[r2SCAN] Ta3W2Mo3 (space group Immm): interband ε2 (0.5 eV) = 44, interband ε2 (0.75 eV) = 32, interband ε2 (1 eV) = 37, interband ε2 (1.25 eV) = 31, interband ε2 (1.5 eV) = 31, interband ε2 (2 eV) = 23
[r2SCAN] Ag2Au3In2 (space group C2/m): interband ε2 (3 eV) = 5.6, interband ε2 (5 eV) = 3.8
[r2SCAN] ordered Mg7Sn0.5Si0.5 (space group P-6m2): interband ε2 (0.5 eV) = 134, interband ε2 (0.75 eV) = 100, interband ε2 (1 eV) = 81, interband ε2 (1.25 eV) = 56, interband ε2 (1.5 eV) = 44, interband ε2 (2 eV) = 19
[r2SCAN] Y2CoAl4Ge2 (space group I4/mmm): interband ε2 (0.5 eV) = 17, interband ε2 (0.75 eV) = 16, interband ε2 (1 eV) = 21, interband ε2 (1.25 eV) = 21, interband ε2 (1.5 eV) = 21, interband ε2 (2 eV) = 19
[r2SCAN] SrMg2Zn4 (space group I4/mmm): interband ε2 (3 eV) = 9.4, interband ε2 (5 eV) = 1.9
[r2SCAN+U] SrCaTiNbO6 (space group F-43m): interband ε2 (0.5 eV) = 0.82, interband ε2 (0.75 eV) = 0.22, interband ε2 (1 eV) = 0.08, interband ε2 (1.25 eV) = 0.03, interband ε2 (1.5 eV) = 0.02, interband ε2 (2 eV) = 0.01
[r2SCAN] Ti2Zn (space group Cmcm): interband ε2 (3 eV) = 12, interband ε2 (5 eV) = 5.5
[r2SCAN] TaFeIrGa (space group F-43m): interband ε2 (3 eV) = 22, interband ε2 (5 eV) = 14
[r2SCAN] Y2ZrRh3 (space group P-3m1): interband ε2 (3 eV) = 10, interband ε2 (5 eV) = 9.6
[r2SCAN] Ca2Ag4Al5 (space group Fmmm): interband ε2 (3 eV) = 11, interband ε2 (5 eV) = 3.9
[r2SCAN] NiAg2Zn3 (space group Cmmm): interband ε2 (3 eV) = 11, interband ε2 (5 eV) = 5.9
[r2SCAN] CuPSe2 (space group Pnma): interband ε2 (3 eV) = 8.3, interband ε2 (5 eV) = 7.9